Simulation summary

Within PBEsol, In3GaAlSb5 [Imm2] is found to have a cell volume of 645.4 Å³ and a number of atoms in the cell of 20.

Within r2SCAN+rVV10, Ag2CdGeTe4 [I-42m] is found to have a cell volume of 506.2 Å³ and a number of formula units Z of 2.

Within r2SCAN+rVV10, Cs2Lu2Sb2S [I4/mmm] is found to have a cell volume of 500.5 Å³, a number of atoms in the cell of 14 and a volume per atom of 35.75 Å³.

Fe2 Ni1 Ru1 [P4/mmm, no. 123] was studied in PET-OMat-S (machine-learned potential), where its cell volume (4 atoms) equals 49.53 Å³.

Ge1 Si1 Ti2 Zr2 [Imma, no. 74] was studied in PET-OMAD-S (machine-learned potential), where its cell volume equals 418.5 Å³, its number of formula units Z equals 4 and its volume per atom equals 17.44 Å³.

Ge1 Li2 O6 Si1 Zn1 [P2, no. 3] was studied in PBE, where its cell volume (11 atoms) equals 150.9 Å³.

Ba2 Ni1 O7 Si2 [P2₁2₁2, no. 18] was studied in PBE+U, where its cell volume equals 374.2 Å³ and its number of formula units Z equals 2.

Within r2SCAN+D3(BJ)-ATM+SOC, TaVB4 [P6/mmm] is found to have a cell volume (6 atoms) of 50.31 Å³.

Within MACE-MPA-0 (machine-learned potential), ordered Ge₀.₂₅Si₀.₇₅ [Pmmn, no. 59] is found to have a cell volume (8 atoms) of 168.5 Å³ and a volume per atom of 21.06 Å³.

Within r2SCAN+rVV10, K2Pb2O3 [I213] is found to have a cell volume of 582.1 Å³, a number of atoms in the cell of 28 and a volume per atom of 20.79 Å³.

Hf1 Mo1 Rh1 Zr1 [P4mm, no. 99] was studied in HSE06, where its cell volume equals 71.05 Å³, its number of formula units Z equals 1 and its volume per atom equals 17.76 Å³.

Within r2SCAN+D4, Br2 Cd1 Xe2 [P3̄m1, no. 164] is found to have a cell volume of 198.6 Å³, a number of formula units Z of 1 and a volume per atom of 39.73 Å³.

Within r2SCAN, Sc2O [I41/amd] is found to have a cell volume of 186.1 Å³ and a number of formula units Z of 4.

TaNbAsP [Imm2] was studied in PBEsol, where its cell volume equals 130.3 Å³ and its number of formula units Z equals 2.

Within r2SCAN, Sc2CoIrGa4 [Amm2] is found to have a cell volume of 257.1 Å³, a number of atoms in the cell of 16 and a volume per atom of 16.07 Å³.

Zr3TiTa4Si4 [I4mm] was studied in PET-OMat-S (machine-learned potential), where its cell volume equals 430.5 Å³ and its number of atoms in the cell equals 24.

Within r2SCAN, Co1 Ga2 Rh3 [P2/m, no. 10] is found to have a cell volume (6 atoms) of 79.62 Å³.

Ge1 S1 [R3m, no. 160] was studied in rev-vdW-DF2, where its cell volume (hexagonal axes) equals 122.7 Å³ and its number of atoms in the cell equals 6.

Ba1 S2 Sn1 [P2₁/c, no. 14] was studied in r2SCAN+rVV10, where its cell volume (Z = 4) equals 460.8 Å³ and its volume per atom equals 28.80 Å³.

Within EAM (force field), Cu1 Pt8 [I4/mmm, no. 139] is found to have a cell volume of 261.9 Å³ and a number of atoms in the cell of 18.

Within r2SCAN, Br2 Ca1 Cl1 K1 [Cmcm, no. 63] is found to have a cell volume of 613.4 Å³ and a number of atoms in the cell of 20.

Fe2 Ge1 Ta1 [Fm3̄m, no. 225] was studied in PBEsol, where its cell volume equals 200.6 Å³, its number of atoms in the cell equals 16 and its volume per atom equals 12.54 Å³.

Cu1 Sn2 [C2/m, no. 12] was studied in PET-MAD-S 1.6 (machine-learned potential), where its cell volume equals 247.9 Å³ and its number of atoms in the cell equals 12.

Within PBEsol, Al2 As1 Ga3 In1 N3 P2 [P1, no. 1] is found to have a cell volume of 195.3 Å³, a number of formula units Z of 1 and a volume per atom of 16.28 Å³.

Al1 Sb1 was studied in r2SCAN, where its cell volume (Z = 4) equals 236.5 Å³ and its volume per atom equals 29.56 Å³.

Within PET-OMat-S (machine-learned potential), N1 Ta1 [P6₃/mmc, no. 194] is found to have a cell volume (Z = 2) of 43.00 Å³ and a volume per atom of 10.75 Å³.

rock-salt MgS was studied in PBE, where its cell volume (8 atoms) equals 142.9 Å³ and its volume per atom equals 17.86 Å³.

(NH₄)₂InCl₅·H₂O [Pnma, no. 62] was studied in r2SCAN+rVV10, where its cell volume equals 963.7 Å³, its number of atoms in the cell equals 76 and its volume per atom equals 12.68 Å³.

CaRhCoSnSi [Imm2] was studied in vdW-DF2, where its cell volume equals 199.7 Å³, its number of atoms in the cell equals 10 and its volume per atom equals 19.97 Å³.

Within r2SCAN, K1 Li1 O4 Y2 [P2/m, no. 10] is found to have a cell volume of 233.1 Å³, a number of atoms in the cell of 16 and a volume per atom of 14.57 Å³.

Within PBEsol, Heusler MnCo2Sb [Fm-3m] is found to have a cell volume of 208.5 Å³ and a number of formula units Z of 4.

Au1 Cu1 Ni1 Sn2 [P3m1, no. 156] was studied in LDA, where its cell volume equals 84.11 Å³, its number of atoms in the cell equals 5 and its volume per atom equals 16.82 Å³.